First-principles data

At the PBE+D3(BJ) level, As2Te2Se [R3m] shows a cell volume (hexagonal axes, Z = 3) of 377.8 Å³.
According to GGA-PBEsol, Ni2RuAl4 [R3m] has a cell volume (hexagonal axes) of 282.1 Å³, a number of atoms in the cell of 21 and a volume per atom of 13.43 Å³.
At the HSE level, La2MoO6 [I-42m] shows a cell volume (18 atoms) of 296.8 Å³.
At the rev-vdW-DF2 level, Pb2TeS [P4/mmm] shows a cell volume of 129.0 Å³ and a number of formula units Z of 1.
At the SevenNet-0 (machine-learned potential) level, MoPt3Cu2 [P4/mmm] shows a cell volume (Z = 1) of 86.61 Å³.
At the GGA-PBEsol level, Cd5STe4 [R3m] shows a cell volume (hexagonal axes, 30 atoms) of 964.8 Å³.
According to rVV10, ZrSnS4 [C2/m] has a cell volume (24 atoms) of 565.1 Å³.
At the PET-OMat-S+D3(BJ) (machine-learned potential) level, LiCd2InSe2S2 [Fmm2] shows a cell volume (Z = 4) of 809.7 Å³.
At the r²SCAN level, half-Heusler ZrPtSn shows a cell volume of 259.7 Å³, a number of atoms in the cell of 12 and a volume per atom of 21.64 Å³.
According to r²SCAN, ScIn3N4 [P3m1] has a cell volume of 122.7 Å³ and a number of formula units Z of 1.
At the r2SCAN+rVV10 level, Y3CuAs2O2 [P2_1/m] shows a cell volume (16 atoms) of 286.2 Å³.
According to GGA-PBE, ThRu2B2 [Fddd] has a cell volume (40 atoms) of 598.4 Å³.
According to r2SCAN+rVV10, potassium selenocyanate (KSeCN) [P2_1/c] has a cell volume of 371.8 Å³ and a number of formula units Z of 4.
At the r²SCAN level, TaVP [Pnma] shows a cell volume (Z = 4) of 165.5 Å³ and a volume per atom of 13.79 Å³.
According to PET-OMAD-S (machine-learned potential), Ca2AsI [R-3m] has a cell volume (hexagonal axes) of 357.4 Å³, a number of formula units Z of 3 and a volume per atom of 29.78 Å³.
At the r²SCAN level, PrZnGa3 [I-4m2] shows a cell volume (10 atoms) of 193.5 Å³.
At the r²SCAN level, La3NiZn3 [Imm2] shows a cell volume of 342.2 Å³ and a number of formula units Z of 2.
At the RPBE level, NaCl-type lanthanum nitride shows a cell volume of 153.0 Å³, a number of formula units Z of 4 and a volume per atom of 19.12 Å³.
According to LAK, Cs2NaInCl6 [Fm-3m] has a cell volume of 1164 Å³ and a number of atoms in the cell of 40.
According to r²SCAN, Ca2Au3In4Ge2 [Cmmm] has a cell volume of 515.7 Å³, a number of atoms in the cell of 22 and a volume per atom of 23.44 Å³.
According to HSE, Ni7Al [I4/mmm] (remark: doubtful) has a cell volume of 176.7 Å³ and a number of formula units Z of 2.
At the r2SCAN+rVV10 level, PbAs2Te4 [R-3m] shows a cell volume (hexagonal axes, Z = 3) of 623.9 Å³.
According to AM05, NaClO3 [P213] has a cell volume (20 atoms) of 299.8 Å³.
According to r²SCAN, cobalt disilicide (CoSi2) [I4/mcm] has a cell volume of 141.9 Å³, a number of atoms in the cell of 12 and a volume per atom of 11.82 Å³.
At the r2SCAN+D4 level, Li3Ag [Pm-3m] shows a cell volume (4 atoms) of 66.41 Å³.
According to r2SCAN+rVV10, NaSbB6O12 [P-3] has a cell volume (20 atoms) of 253.0 Å³ and a volume per atom of 12.65 Å³.
According to GGA-PBEsol, FeCoNi3 [Cmcm] has a cell volume of 211.0 Å³ and a number of atoms in the cell of 20.
At the SCAN level, BaMg2Sb2 [P-3m1] shows a cell volume of 161.8 Å³ and a number of atoms in the cell of 5.
At the GGA-PBEsol level, CoPtSi2 [P2_1] shows a cell volume of 99.46 Å³ and a number of formula units Z of 2.
According to r²SCAN, Ba3SiO5 [I4/mcm] has a cell volume (Z = 4) of 600.5 Å³ and a volume per atom of 16.68 Å³.
According to r2SCAN+rVV10, SnMo2S4Te2 [Cm] has a cell volume of 424.3 Å³ and a number of atoms in the cell of 18.
According to r²SCAN, W2Ti2C3Si [P-3m1] has a cell volume of 184.1 Å³ and a number of formula units Z of 2.